We ran EAM (force field) on Fe2Pt2Ni5 in C2/m and found that its unit cell volume (Z = 2) is 208.5 Å³.
When SnSiO4 in Cmmm is calculated with SevenNet-l3i5 (machine-learned potential), the cell volume V is 121.8 Å³ and the number of formula units Z is 2.
When In4Se3S in Cm is calculated with PET-OMat-S+D3(BJ) (machine-learned potential), the unit cell volume is 456.2 Å³ and the number of formula units Z is 2.
We ran DFT (r2SCAN) on SmSbTe in P4/nmm and found that its unit cell volume (6 atoms) is 176.3 Å³.
We ran DFT (r2SCAN) on La2YScO6 in Cm and found that its unit-cell volume (20 atoms) is 292.0 Å³.
When KAgNaIrH6 in F-43m is calculated with PET-MAD-S 1.6 (machine-learned potential), the unit cell volume is 450.7 Å³ and the number of atoms in the cell is 40.
We ran DFT (r2SCAN) on AlHf2NbO8 in I-4 and found that its unit cell volume (24 atoms) is 252.5 Å³.
When ordered RbAuI1.5Cl1.5 in Fmm2 is calculated with DFT-PBE, the unit-cell volume is 1510 Å³, the number of atoms in the cell is 40 and the volume per atom is 37.76 Å³.
When Ti6W3Ni2Pd in Immm is calculated with EAM (force field), the cell volume V (24 atoms) is 389.0 Å³.
We ran DFT (r2SCAN) on Ba2Pd3Ge5 in Ibam and found that its volume of the conventional unit cell (Z = 4) is 850.4 Å³.
When CaTiO3 in P4/mbm is calculated with hybrid DFT (HSE06), the volume of the unit cell (10 atoms) is 111.7 Å³.
We ran HSE06+D3 on CuHg2GaTe4 in I-42m and found that its volume of the conventional unit cell (Z = 2) is 475.2 Å³.
When Be4SeO3 in P-43m is calculated with DFT (LDA), the unit-cell volume (Z = 1) is 71.13 Å³.
We ran PET-OMat-S+D3(BJ) (machine-learned potential) on macedonite (PbTiO3) and found that its volume of the unit cell (Z = 1) is 64.75 Å³.
When ThPb in R-3m is calculated with PBEsol+SOC, the volume of the conventional unit cell (hexagonal axes) is 174.4 Å³ and the number of atoms in the cell is 6.
When LiCuTe in I-4c2 is calculated with DFT (r2SCAN), the unit cell volume is 912.0 Å³ and the number of formula units Z is 16.
We ran hybrid DFT (HSE06) on MgSm2Y in P4mm and found that its volume of the unit cell is 151.6 Å³ and its number of formula units Z is 1.
When ZrPd2In in P63/mmc is calculated with GAM, the volume of the conventional unit cell is 156.1 Å³, the number of formula units Z is 2 and the volume per atom is 19.51 Å³.
When Ta5Zr in P2/m is calculated with DFT-PBEsol, the cell volume (6 atoms) is 109.7 Å³.
When EuMn2Sb2 in P-3m1 is calculated with HSE12s (remark: not the ground state; doubtful), the unit cell volume (5 atoms) is 148.3 Å³ and the volume per atom is 29.65 Å³.
When TaOCl3 in Immm is calculated with r2SCAN+rVV10, the volume of the unit cell is 473.8 Å³ and the number of formula units Z is 4.
When Co3NiSi4 in R3 is calculated with GFN1-xTB (tight binding), the unit cell volume (hexagonal axes, 24 atoms) is 280.4 Å³ and the volume per atom is 11.68 Å³.
We ran HSEsol on SrMgZnN2 in Pnma and found that its conventional cell volume (20 atoms) is 262.4 Å³.
We ran r2SCAN+rVV10 on Be3Sb2P4 in P-3m1 and found that its unit cell volume is 342.0 Å³ and its number of atoms in the cell is 18.
When Y3Pt2Ga7 in Cmmm is calculated with DFT (r2SCAN), the volume of the unit cell (Z = 2) is 465.1 Å³.
We ran DFT-PBEsol on ordered CdS0.25Te0.75 in P-43m and found that its conventional cell volume (8 atoms) is 254.1 Å³.
We ran TPSS on zinc-blende MgSe and found that its cell volume V (8 atoms) is 214.1 Å³ and its volume per atom is 26.77 Å³.
We ran DFT (r2SCAN) on ScZrGe in I4/mmm and found that its volume of the conventional unit cell is 239.5 Å³, its number of formula units Z is 4 and its volume per atom is 19.96 Å³.
We ran hybrid DFT (HSE06) on NbCd3 in Pm-3m and found that its volume of the conventional unit cell (4 atoms) is 78.33 Å³.
We ran GFN1-xTB (tight binding) on ordered Si0.5Ge0.5 in Cm and found that its unit cell volume is 277.1 Å³ and its number of atoms in the cell is 12.
We ran PET-OMat-S+D3(BJ) (machine-learned potential) on InAl3Sb4 in I-42m and found that its cell volume is 487.2 Å³ and its number of atoms in the cell is 16.
We ran DFT (r2SCAN) on KMoBr6 in R-3m and found that its cell volume (hexagonal axes, 24 atoms) is 782.4 Å³.